DFT results

r2SCAN run on Zr₅PdBi₃ [P6₃/mcm, no. 193] finished: modulus of rigidity (G) = 52.5 GPa, tensile modulus = 136 GPa, Poisson's ratio = 0.30, mass density = 9.84 g cm⁻³, bulk modulus of elasticity = 112 GPa, universal anisotropy index A^U = 0.24
r2SCAN run on ordered Ta₂Ge₀.₅Si₀.₅ [P4/mcc, no. 124] finished: modulus of rigidity (G) = 112 GPa, tensile modulus = 288 GPa, Poisson's ratio = 0.28, mass density = 13.9 g cm⁻³, bulk modulus of elasticity = 221 GPa, universal anisotropy index A^U = 0.22
r2SCAN run on MnPd₉Sn₂ [P4/mmm, no. 123] finished: modulus of rigidity (G) = 50.3 GPa, tensile modulus = 137 GPa, Poisson's ratio = 0.36, mass density = 11.1 g cm⁻³, bulk modulus of elasticity = 164 GPa, universal anisotropy index A^U = 1.2
r²SCAN+rVV10 run on CuAl₃₁Bi₁₆P₁₆ [C2, no. 5] finished: modulus of rigidity (G) = 34 GPa, tensile modulus = 87 GPa
r2SCAN run on FePtSb4 [P2/m] finished: modulus of rigidity (G) = 51.4 GPa, tensile modulus = 130 GPa, Poisson's ratio = 0.27, mass density = 9.15 g cm⁻³, bulk modulus of elasticity = 87.0 GPa, universal anisotropy index A^U = 3.1
r2SCAN run on cotunnite-type CaH₂ [Pnma, no. 62] finished: modulus of rigidity (G) = 35.4 GPa, tensile modulus = 85.6 GPa, Poisson's ratio = 0.21, mass density = 1.98 g cm⁻³, bulk modulus of elasticity = 48.7 GPa, universal anisotropy index A^U = 0.06; vs expt.: density 1.9 g/cm³ (orthorhombic, calculated from unit cell)
r2SCAN run on LaGa(PO₄)₂ [P3̄, no. 147] finished: modulus of rigidity (G) = 58.5 GPa, tensile modulus = 139 GPa, Poisson's ratio = 0.19, mass density = 4.67 g cm⁻³, bulk modulus of elasticity = 69.7 GPa, universal anisotropy index A^U = 0.47
r2SCAN run on tetragonal BaO2 [I4/mmm] finished: modulus of rigidity (G) = 39.9 GPa, tensile modulus = 102 GPa, Poisson's ratio = 0.28, mass density = 5.65 g cm⁻³, bulk modulus of elasticity = 77.1 GPa, universal anisotropy index A^U = 0.38; vs expt.: density 5.43 g/cm³ (tetragonal), bulk modulus 105 GPa